Calculated properties

r2SCAN+rVV10 run on PdGaF7 (Immm) finished: unit-cell volume = 212.6 Å³, number of formula units Z = 2
PET-MAD-S 1.6 (machine-learned potential) run on hcp Ti finished: unit-cell volume (2 atoms) = 34.89 Å³
PBEsol run on cubic NiAuSb (F-43m, no. 216) finished: unit-cell volume = 215.3 Å³, number of formula units Z = 4, volume per atom = 17.94 Å³
PBEsol run on hexagonal Al3RuTa2 (P63/mmc, no. 194) finished: unit-cell volume (12 atoms) = 181.3 Å³